Simulation summary

## MnPdS3Se (Cm, No. 8), uniaxial strain ∥ [010]: +1.6%, transverse dimensions constant
rSCAN results
maximum atom-resolved spin moment: 3.222 Bohr magnetons

## GdNiO2 (P4/mmm, No. 123)
HSEsol results
maximum atom-resolved spin moment: 6.972 Bohr magnetons

## F6MoNaTl2 (Fm-3m, No. 225)
LDA results
maximum atom-resolved spin moment: 2.520 Bohr magnetons

## MnNa2Se4Sn (I-4, No. 82), +2.4% [001] uniaxial strain
PBEsol results
maximum atom-resolved spin moment: 4.105 Bohr magnetons
elastic strain energy: 0.121 meV/atom
longitudinal stress in uniaxial tension (+) or compression (−): 0.086 GPa

## Li2CrF4 (C2/m)
r2SCAN results
maximum atom-resolved spin moment: 3.717 Bohr magnetons

## SnSi2N4 (Pm), Cr substituting for Si (site 3 of 4), 1 in 8
PBEsol results
remark: doubtful: two programs disagree under PBEsol
maximum atom-resolved spin moment: 1.707 Bohr magnetons

## MgNi2O3 (C2/m, No. 12)
PBEsol results
remark: doubtful: the cell isn't fully relaxed
maximum atom-resolved spin moment: 1.435 Bohr magnetons

## CrRbS2 (R3m, No. 160), biaxial ε_∥ = -1%, (10-10) plane
HSE06 results
maximum atom-resolved spin moment: 3.042 Bohr magnetons
elastic strain energy: 1.721 meV/atom
average in-plane stress (σ_xx + σ_yy)/2 (tensile > 0): -1.295 GPa

## Cs2F6RbV (P-1, No. 2)
PBE+U results
maximum atom-resolved spin moment: 1.890 Bohr magnetons

## VGaO3 (R3c), on the lattice of AlGaO3
HSE06 results
maximum atom-resolved spin moment: 1.862 Bohr magnetons

## F6FeK (R-3, No. 148)
RS-DDH results
maximum atom-resolved spin moment: 2.832 Bohr magnetons

## Cl2FeN3SSe (P-1, No. 2)
HSE06 results
maximum atom-resolved spin moment: 2.978 Bohr magnetons

## V3PO7 (R3m), spins up-up-down
HSE06 results
maximum atom-resolved spin moment: 1.851 Bohr magnetons
ΔE vs. the state converged from a ferromagnetic initial guess: 11.48 meV per V atom

## MgO8V2Zn3 (R-3m, No. 166)
r2SCAN results
maximum atom-resolved spin moment: 1.041 Bohr magnetons
E_mix (ref. Mg2VO4 and Zn2VO4, both Fd-3m): -3.539 meV/atom

## BaMnSn (P4/nmm, No. 129)
HSE06 results
maximum atom-resolved spin moment: 4.385 Bohr magnetons

## CoCuLa2O6 (R-3, No. 148)
HSEsol results
maximum atom-resolved spin moment: 1.000 Bohr magnetons